InAlSb$_{2}$ (indium aluminum antimonide) (P$\bar{4}$m2, tetragonal) / r2SCAN+rVV10 / In root mean square displacement (1D RMSD) at 0 K 0.043 angstrom / Al root mean square displacement (1D RMSD) at 0 K 0.055 angstrom / Sb root mean square displacement (1D RMSD) at 0 K 0.040 angstrom
Ti$_{2}$NbC (titanium niobium carbide) (C2/m, monoclinic) / DFT-r2SCAN / Ti root mean square displacement (1D RMSD) at 0 K 0.039 angstrom / Nb root mean square displacement (1D RMSD) at 0 K 0.041 angstrom / C root mean square displacement (1D RMSD) at 0 K 0.052 angstrom
Ba$_{3}$P$_{3}$N$_{7}$ (P2/c, monoclinic) / DFT-r2SCAN / Ba root mean square displacement (1D RMSD) at 0 K 0.036 angstrom / P root mean square displacement (1D RMSD) at 0 K 0.038 angstrom / N root mean square displacement (1D RMSD) at 0 K 0.054 angstrom
Co$_{21}$Ga$_{2}$B$_{6}$ (cobalt gallium boride) (Fm$\bar{3}$m, cubic) / DFT-r2SCAN / Co root mean square displacement (1D RMSD) at 0 K 0.040 angstrom / Ga root mean square displacement (1D RMSD) at 0 K 0.045 angstrom / B root mean square displacement (1D RMSD) at 0 K 0.059 angstrom